When zinc-blende lead monotelluride is calculated with DFT (LDA), the unit cell volume (8 atoms) is 356.8 Å³ and the volume per atom is 44.60 Å³. When BaSrZrO4 (space group Cmme) is calculated with DFT-r2SCAN, the unit cell volume (112 atoms) is 1816 Å³. We ran DFT-PBEsol on potassium thallium sulfide (KTlS) (space group No. 62) and found that its unit cell volume (12 atoms) is 360.5 Å³ and its volume per atom is 30.04 Å³. When InGa2 intermetallic (space group No. 139) is calculated with DFT-PBEsol, the unit cell volume is 123.1 Å³ and the number of atoms in the cell is 6. We ran DFT-r2SCAN on sodium lithium tantalum oxide (NaLiTa2O6) (space group No. 162) and found that its unit cell volume is 129.9 Å³ and its number of formula units Z is 1. We ran DFT-r2SCAN on lithium tungsten nitride (Li7W4N8) (space group No. 166) and found that its unit cell volume (hexagonal axes) is 507.9 Å³ and its number of atoms in the cell is 57. We ran DFT-PBEsol on RhCoNi2Ag2 intermetallic (space group No. 8) and found that its unit cell volume is 157.6 Å³ and its number of atoms in the cell is 12. When manganous bromide (space group No. 12) is calculated with r2SCAN+rVV10, the unit cell volume (30 atoms) is 772.2 Å³. We ran DFT-r2SCAN on Cr2CoGa intermetallic (space group No. 51) and found that its unit cell volume (Z = 2) is 99.76 Å³. We ran r2SCAN+D3(BJ)-ATM on chalcopyrite magnesium germanium diphosphide and found that its unit cell volume is 348.8 Å³ and its number of atoms in the cell is 16. When silver zinc silicide (Ag2ZnSi2) (space group No. 12) is calculated with DFT (LDA), the unit cell volume (10 atoms) is 170.0 Å³. When cesium potassium bismuth fluoride (CsK2BiF6) (space group No. 146) is calculated with DFT-r2SCAN, the unit cell volume (hexagonal axes, 30 atoms) is 637.4 Å³. When SrPt2 intermetallic (space group No. 227) is calculated with DFT (LDA), the unit cell volume is 455.4 Å³ and the number of formula units Z is 8. We ran r2SCAN+D3(BJ) on BiSb3S2Se4 (space group No. 6) and found that its unit cell volume (Z = 1) is 269.5 Å³. When K2Ga2As2O7 (space group Imm2) is calculated with r2SCAN+rVV10, the unit cell volume (26 atoms) is 460.2 Å³. When barium lead sulfide (BaPbS4) (space group No. 5) is calculated with DFT-r2SCAN, the unit cell volume (Z = 2) is 334.1 Å³ and the volume per atom is 27.84 Å³. When beta-GaO(OH) (space group Pmn21) is calculated with r2SCAN+rVV10, the unit cell volume is 62.40 Å³ and the number of atoms in the cell is 8. When In2GaTeSe2 (space group No. 8) is calculated with PET-OMat-S+D3(BJ) (machine-learned potential), the unit cell volume is 708.7 Å³ and the number of formula units Z is 4. We ran r2SCAN+U on lithium cobalt fluoride (Li2CoF5) (space group No. 12) and found that its unit cell volume (Z = 2) is 173.8 Å³ and its volume per atom is 10.86 Å³. When CoCu4Al7 intermetallic (space group No. 35) is calculated with DFT-r2SCAN, the unit cell volume is 330.3 Å³, the number of formula units Z is 2 and the volume per atom is 13.76 Å³. We ran GFN1-xTB (tight binding) on ordered Si0.5Ge0.5 (space group No. 8) and found that its unit cell volume (24 atoms) is 555.0 Å³. When ordered K2Se0.25S0.75 (space group No. 221) is calculated with DFT-PBEsol, the unit cell volume (12 atoms) is 401.8 Å³ and the volume per atom is 33.48 Å³. We ran r2SCAN+rVV10 on LiMnP (space group Pnma) and found that its unit cell volume (12 atoms) is 181.0 Å³. When Ba4Sr5Mn8TiO27 (space group R3m) is calculated with DFT-r2SCAN, the unit cell volume (hexagonal axes, Z = 3) is 1733 Å³ and the volume per atom is 12.84 Å³.